Simulation summary

PET-OMAD-S (machine-learned potential) predicts that monoclinic Ba2SbSnP in P21/m, no. 11 has a unit cell volume of 367.2 Å³ and a number of formula units Z of 2. DFT (PBEsol) predicts that monoclinic ordered Hf0.25Ti0.75Se2 in Cm, no. 8 has a unit cell volume of 543.6 Å³ and a number of atoms in the cell of 24. DFT (r2SCAN) predicts that tetragonal Cu8As in I4/mmm, no. 139 has a unit cell volume (Z = 2) of 215.8 Å³. DFT (PBEsol) gives tetragonal Mn3Mo5 in P4/mmm, no. 123 a unit cell volume (Z = 1) of 109.5 Å³. revPBE gives orthorhombic calcium tantalum oxynitride in Pmc21, no. 26 a unit cell volume (Z = 4) of 256.2 Å³. DFT (r2SCAN) gives cubic CoMn in Pm-3m, no. 221 a unit cell volume of 22.94 Å³ and a number of atoms in the cell of 2. DFT (r2SCAN) predicts that rhombohedral PtIr3La2 in R-3m, no. 166 has a unit cell volume (hexagonal axes, Z = 3) of 345.8 Å³. r²SCAN+rVV10 gives tetragonal Sn2Au2Ca in I4/mmm, no. 139 a unit cell volume of 243.2 Å³ and a number of atoms in the cell of 10.